DFT results

r2SCAN gives Cu4MnTe4 (I-42m) a net magnetization of 0.20 T and a DOS spin polarization at EF of 31 %.

r2SCAN predicts that diiron nitride (Fe2N) (P-1, No. 2) has a net magnetization of 1.19 T and a DOS spin polarization at EF of -33 %. When Fe2N (ζ, Pbcn) is measured, the saturation moment per atom is 0.033 μB (0 K).

r2SCAN gives Sr10RhRu4O20 (I4/m, No. 87) a net magnetization of 0.22 T and a DOS spin polarization at EF of -71 %.

r²SCAN+U gives Ag7V18O48 (P1, No. 1) a net magnetization of 0.013 T.

r2SCAN predicts that NaEuCu2F8 (I422, No. 97) has a net magnetization of 0.62 T.

r2SCAN predicts that Rb2Mg3NpF12 (R-3m) has a net magnetization of 0.14 T.

r2SCAN gives Mn6Co5Ge (Cmmm, No. 65) a net magnetization of 2.13 T and a DOS spin polarization at EF of 12 %.

r2SCAN gives ZrMnNi (Amm2, No. 38) a net magnetization of 0.66 T and a DOS spin polarization at EF of -12 %.

r2SCAN predicts that TaNi5Pt6 (Cmmm, No. 65) has a net magnetization of 0.33 T and a DOS spin polarization at EF of -56 %.

r2SCAN gives Na2AgP4O12 (C2/c, No. 15) a net magnetization of 0.045 T.

r2SCAN predicts that Fe4Ir2InSi (P-4m2, No. 115) has a net magnetization of 1.24 T and a DOS spin polarization at EF of -29 %.

r2SCAN predicts that triiron boride (Fe3B) (P4_2/n, No. 86) has a net magnetization of 2.14 T and a DOS spin polarization at EF of -25 %. In the lab, Fe3B (tetragonal, I-4) shows a saturation magnetisation of 1.61 T (298 K).